Within r2SCAN+U, rhombohedral CaMoF6 (space group R-3) is found to have an enthalpy of formation of -3.31 eV per atom.
P2/c ScNbO4(110) on P21/c Mg3P2O8(011), fit 2 was studied in r2SCAN+rVV10 with HSE06 band edges, where its valence band offset (film relative to the substrate) equals -0.275 eV and its conduction band offset (film relative to the substrate) equals -2.38 eV.
Within HSE06, Mn2ZnC (space group R-3m) is found to have a magnetic moment of 1.34 μB/atom.
Within r2SCAN+rVV10, amorphous (HfO2)0.787(Y2O3)0.124(SrO)0.09 (remark: a learned potential made the glass) is found to have a material density of 8.18 g/cm³.
Within LDA, tetragonal SrCuSeF (space group P4/nmm) is found to have an electron effective mass of 0.22 m0.
Within r2SCAN+U+rVV10, monoclinic CsScCrCl6 (space group C2) is found to have a V/N of 31.3 Å^3/atom.
A Cs atom occupying a Rb lattice site (Cs_Rb) in orthorhombic Rb2AsH (space group Cmcm) (1 in every 16 substituted) was studied in r2SCAN, where its unit-cell parameter a equals 8.538 angstrom, its cell parameter along the b axis equals 8.018 angstrom, its lattice parameter c equals 8.536 angstrom, its doped-site bond distance d_avg, averaged over the 2 nearest neighbours equals 3.092 angstrom and its per-atom volume change ΔV/V_0 equals 1.012 %.
Within r2SCAN, Cu6SnO8 (space group Fm-3m) is found to have a mean on-site interatomic force constant (IFC) for Cu of 248 N/m, a mean on-site interatomic force constant (IFC) for Sn of 272 N/m and a mean on-site interatomic force constant (IFC) for O of 221 N/m.
Within r2SCAN, ZrMoN (space group P4/nmm) is found to have a C_abs/V of a small sphere in water (400–700 nm) of 11 μm²/μm³ and a C_abs/V of a small sphere in water (700–1350 nm) of 6.8 μm²/μm³.
Within r2SCAN, tetragonal Sc2Ir5SiB2 (space group P4/mbm) is found to have a bare intraband plasma frequency ħω_p of 3.32 eV, a smallest principal value of unscreened ħω_p of 1.96 eV, a lowest plasmon excitation energy of 23.03 eV, a percentage of solar radiation absorbed by an opaque slab of 50 %, a visible light transmission (VLT) through a 10 nm film of 22 % and a hyperbolic bandwidth of 0.21 eV.
rhombohedral TlNiAsO4 (space group R-3) was studied in r2SCAN+U, where its effective hole mass parallel to the ab plane equals 5.9 m0 and its c-axis hole effective mass equals 4.3 m0.
Within MACE-MPA-0 (machine-learned potential), orthorhombic W2Si (space group Fddd) is found to have an enthalpy of formation of -0.13 eV per atom.
A complex of an interstitial C atom and an interstitial N atom (C_i–N_i) in silicon-I was studied in HSE06 (remark: at or just beyond a band edge in HSE06), where its charge-state transition level (1+/0) referenced to the VBM equals -0.10 eV and its charge-state transition level (1+/0) under the CBM equals 1.24 eV.
Within GLLB-SC, Mg2Hg3SeSTe3 (space group C2221) is found to have a reciprocal of the direction-averaged inverse hole effective mass of 0.253 m0.
monoclinic ZrV2Te4 (space group C2/m) was studied in HSE06, where its magnetic moment equals 0.00 μB/atom.
Within r2SCAN, trigonal TlRaIO6 (space group P312) (600 K) is found to have a lattice thermal conductivity along the a axis of 1.1 W/m-K, a lattice thermal conductivity along the b axis of 1.1 W/m-K and a c-axis phonon thermal conductivity k_ph of 0.89 W/m-K.
monoclinic CaPb2MoO6 (space group C2/m) was studied in PET-OMat-S (machine-learned potential), where its V/N equals 14.6 Å^3/atom.
Within HSE06 + SOC, electrons in Mg3ZnTe4 (space group P-43m) is found to have a maximum S²σ/τ at 300 K of 3.3 ×10¹⁰ W/(m K² s), a maximum S²σ/τ at 600 K of 9.4 ×10¹⁰ W/(m K² s) and a maximum S²σ/τ at 900 K of 22 ×10¹⁰ W/(m K² s).
Within r2SCAN+rVV10, monoclinic Ti2NbTe6 (space group C2/m) is found to have a single-crystal elastic constant C44 of 22.0 GPa, a single-crystal elastic constant C55 of 23.7 GPa, a single-crystal elastic constant C66 of 16.6 GPa, a single-crystal elastic constant C15 of 5.2 GPa, a single-crystal elastic constant C25 of 5.2 GPa and a single-crystal elastic constant C35 of 14.2 GPa.
monoclinic InSnTe3 (space group C2/m) was studied in r2SCAN+rVV10, where its V/N equals 32.6 Å^3/atom.
monoclinic SiSe2 (silicon diselenide) (space group P2_1/c) was studied in r2SCAN+rVV10, where its B/G equals 1.86, its v_l equals 2.63 km/s, its transverse wave speed c_T equals 1.47 km/s, its Debye velocity equals 1.64 km/s, its characteristic Debye temperature Θ equals 163 K and its minimum lattice contribution to the thermal conductivity equals 0.34 W/m-K.
RbTc4O8 (space group I4/m) (double counting: following, bands: r2scan, kelvin: 600) was studied in r2SCAN+DMFT at 600 K, where its magnetic-ion contribution to the states at the poorer edge of the DMFT gap (0 if there is no gap or a wide band sets it) equals 0.00 %.
A self-trapped electron in CsOH·2H2O (space group Pca21) was studied in r2SCAN (remark: no self-trapped carrier was found), where its stabilisation energy of the self-trapped state equals 0.00 eV.
Within r2SCAN, La12Cr5C15 (space group P-62m) (remark: metallic, and in good metals electrons carry most of the heat) is found to have a B/G of 1.98, a v_l of 5.23 km/s, a transverse wave speed c_T of 2.87 km/s, a Debye velocity of 3.20 km/s, a characteristic Debye temperature Θ of 365 K and a minimum lattice contribution to the thermal conductivity of 0.90 W/m-K.